Calculated properties

When RbBeScSe3 (P21/m) is calculated with r2SCAN+rVV10, the enthalpy of formation is -1.5 eV atom⁻¹.

When B8 aluminium arsenide (-1.2% biaxial strain parallel to (0001)) is calculated with r2SCAN meta-GGA, the density of states within about 0.2 eV of the Fermi energy is 0.182 states/eV per atom, the mean Fermi speed is 6.419 10⁵ m/s, the E(ε) − E(0) is 2.585 meV per atom and the half-trace of the in-plane stress tensor (compression negative) is -1.871 GPa.

When LuNi4Sn (#216) is calculated with HSE06 hybrid DFT, the calculated VBM–CBM gap is 0.0 eV.

We ran r2SCAN meta-GGA on Mn6FeSnN2 (#123) and found that its volume per atom is 13 Å³ per atom.

When AuCuGa2Te2Se2 (C2) is calculated with DFT (PBEsol), the bulk modulus B0 is 61 GPa.

We ran r2SCAN+rVV10 on Pb3WO6 (#14) and found that its minimum tungsten–oxygen bond distance d_min is 1.78 angstrom and its minimum lead–oxygen bond distance d_min is 2.22 angstrom.

When Ru5Ga6 (#71) is calculated with r2SCAN meta-GGA, the ρλ product along the least favorable axis is 15.2 ×10⁻¹⁶ Ω m².

We ran r2SCAN+rVV10 with HSE06 band edges on the interface between palladium(001) and yttrium orthosilicate (001) and found that its electron injection barrier is 3.80 eV.

We ran r2SCAN+rVV10 on PaS2I (#59) and found that its Pa phonon band center is 111 1/cm, its S phonon band center is 240 1/cm and its I phonon band center is 79 1/cm.

When Ag5Te3 (I4/mcm) is calculated with r2SCAN+rVV10, the Re εr at 633 nm wavelength is 16 and the imaginary part of the dielectric function at 633 nm is 11.

When WVSi2 (#99) is calculated with PET-OMAD-S (machine-learned potential) (remark: without LO-TO splitting), the ω_max(Γ) is 380 1/cm.

We ran r2SCAN with HSE06 band edges on a vacancy on the S sublattice (V_S) in ZnInPS (#160) (remark: further charges may be stable) and found that its (2+/0) CTL above the VBM is 0.61 eV and its (2+/0) CTL below the CBM is 1.08 eV.

We ran r2SCAN meta-GGA on MgRh2PdC (#123) and found that its average Bader volume per Mg atom is 5.7 Å^3, its average Bader volume per Rh atom is 18.1 Å^3, its average Bader volume per Pd atom is 18.0 Å^3 and its average Bader volume per C atom is 7.2 Å^3.

When BaPd2Se4 (#11) is calculated with r2SCAN+rVV10, the convex hull distance ΔE_hull is 0.0 meV per atom, the atomization energy per atom is 4.07 eV atom⁻¹ and the mass per unit volume is 6.32 g/cm^3.

When BaTa2F12 (#1) is calculated with r2SCAN shifted to the HSE06 gap, the n(0) is 1.49, the optical permittivity ε_opt is 2.21, the index of refraction at 589 nm is 1.50, the optical anisotropy Δn in the long-wavelength limit is 0.032, the Δn at 589 nm is 0.034 and the Abbe's number is 71.

We ran HSE06 hybrid DFT on GeAs4STe6 (#164) and found that its calculated VBM–CBM gap is 0.5 eV.

When HfZrTi2N2 (#6) is calculated with DFT (PBEsol), the lowest zone-centre optic mode frequency (negative when imaginary) is 55.01 1/cm, the electron-phonon mass enhancement parameter λ is 0.389 and the electron mean free path (EMFP) at room temperature is 5.115 nm.

We ran r2SCAN meta-GGA on La3Y3Zn3AlTl2 (Imm2) and found that its lowest zone-centre optic mode frequency (negative when imaginary) is 35.32 1/cm.

We ran r2SCAN+rVV10 on Mn2PS6 (#162) and found that its me* is 1.10 m_0.

When ScSbSe (#129) is calculated with r2SCAN+SOC, the volume per atom is 24 Å³ per atom.

We ran r2SCAN+rVV10 on Cs2PaUSe4 (#10) and found that its largest local spin moment inside an integration sphere is 2.65 μ_B.

We ran r2SCAN+rVV10 on Ce4GePo3 (#139) and found that its plasma frequency is 2.88 eV, its Fermi velocity vF (rms) is 3.98 ×10⁵ m/s, its product of resistivity and mean free path is 25.4 ×10⁻¹⁶ Ω m², its smallest intraband plasma frequency is 2.59 eV, its maximum plasma energy ħω_p is 3.01 eV and its resistivity scaling figure of merit ρλ for the best axis is 23.0 ×10⁻¹⁶ Ω m².

When As substituting for Si (site 2 of 5) in Ge6Si5C (Pm) (1 in 10) is calculated with MS-PBEl (remark: doubtful: it includes the strain energy of another functional's geometry), the energy of substitution is 0.3 eV.

When Ga2Al2As3Sb (#35) (under uniaxial strain of +1% in the [010] direction) is calculated with MACE-MPA-0 (machine-learned potential), the lowest zone-centre optic mode frequency (negative when imaginary) is 69.58 1/cm.

We ran r2SCAN shifted to the HSE06 gap on GdYAg2Se4 (#35) and found that its index of refraction along a at a wavelength of 589 nm is 3.10, its refractive index along the b axis at 589 nm is 3.09 and its refractive index along the c axis at 589 nm is 3.03.

We ran HSE06 hybrid DFT on Cu2PdSi (Cmcm) and found that its calculated VBM–CBM gap is 0.0 eV.

We ran r2SCAN meta-GGA on Sr2IrSi (Amm2) and found that its free-carrier plasma energy without interband screening is 3.57 eV, its smallest eigenvalue of the unscreened plasma frequency tensor is 1.68 eV, its lowest plasmon excitation energy is 7.08 eV, its quasi-static Q_LSPR (−ε1/ε2) at 633 nm is 0.13, its solar energy absorption of an opaque layer is 50 % and its visible light transmittance of a 10 nm film is 40 %.

We ran r2SCAN meta-GGA on NaAg3O2 (#72) and found that its minimum silver–oxygen bond distance d_min is 2.10 angstrom and its minimum sodium–oxygen bond distance d_min is 2.28 angstrom.

We ran r2SCAN meta-GGA on Ba4Ir3NbO12 (#166) and found that its volume per atom is 14 Å³ per atom.

We ran DFT (PBEsol) on GdBr2I (#63) and found that its lowest zone-centre optic mode frequency (negative when imaginary) is 48.95 1/cm.

When Cs2LiPO4 (Cmc21) is calculated with r2SCAN meta-GGA, the √⟨u_a²⟩ of P at 298 K is 0.086 angstrom, the RMS atomic displacement (P, b axis, 298 K) is 0.117 angstrom, the rms thermal displacement of P atoms parallel to c at 298 K is 0.100 angstrom, the √⟨u_a²⟩ of O at 298 K is 0.114 angstrom, the RMS atomic displacement (O, b axis, 298 K) is 0.144 angstrom and the rms thermal displacement of O atoms parallel to c at 298 K is 0.124 angstrom.

When amorphous B62Ge20Ti18 oxide is calculated with r2SCAN meta-GGA (remark: a learned potential made the glass), the ε(0) is 5.613.